[r²SCAN+rVV10] Ba5As3 (barium arsenide) in #193, (10-11) surface, BaAs-terminated, with Ba beneath, from the bulk band edges: surface electron affinity = 2.54 eV
[r2SCAN meta-GGA] intermetallic Ba2Sr3Pd in #71, under biaxial strain of -0.8% in the (001) plane: lowest optical phonon at the zone centre (negative if imaginary) = 29.93 cm⁻¹
[rev-vdW-DF2] GaSeF in #58, two-dimensional crystal, layer number N = 1: energy of formation = -1.40 eV/atom
[r2SCAN meta-GGA] Dy3FeGaS7 (dysprosium iron gallium sulfide) in #173: rms displacement along one axis at 298 K (Dy) = 0.093 Å, rms displacement along one axis at 298 K (Fe) = 0.107 Å, rms displacement along one axis at 298 K (Ga) = 0.088 Å, rms displacement along one axis at 298 K (S) = 0.090 Å
[DFT (PBEsol)] intermetallic SrLaAg2Ga2 in #164, +2.4% strain applied along the [11-20] axis: lowest optical phonon at the zone centre (negative if imaginary) = 68.88 cm⁻¹
[r2SCAN meta-GGA] Ni2Pt6Ge (nickel platinum germanide) in #12: states at Fermi level with spin-orbit coupling = 0.73 per eV per atom
[r2SCAN meta-GGA] Sr2IrN2 (strontium iridium nitride) in #139, (110) surface, Sr2IrN2-terminated, with Sr2IrN2 beneath: tensile surface stress averaged over directions = 1.0 N/m
[r²SCAN + SOC] AgHf2(PO4)3 in #167: valence spin splitting = 0.00 meV, valence spin splitting coefficient α = 0.00 eV Å, conduction spin splitting = 0.00 meV, conduction spin splitting coefficient α = 0.00 eV Å
[r²SCAN+U+rVV10] erythrite (Co3(AsO4)2·8H2O): energy above hull = 0.0 meV/atom, density = 3.27 g/cm³; vs measured: density = 3.06 g/cm³ (erythrite, from specific gravity)
[r²SCAN+D4] Ba2AgAuO4 in C2/m (remark: doubtful): static permittivity = 16.6
[r2SCAN meta-GGA] La4Ni3Cu in Pmm2: interband ε2 (0.5 eV) = 53, interband ε2 (0.75 eV) = 36, interband ε2 (1 eV) = 33, interband ε2 (1.25 eV) = 28, interband ε2 (1.5 eV) = 25, interband ε2 (2 eV) = 20
[r²SCAN+U] Cs2LiCeI6 (cesium lithium cerium iodide) in #225: mean Bader charge (Cs) = 0.87 e, mean Bader charge (Li) = 0.91 e, mean Bader charge (Ce) = 1.85 e, mean Bader charge (I) = -0.75 e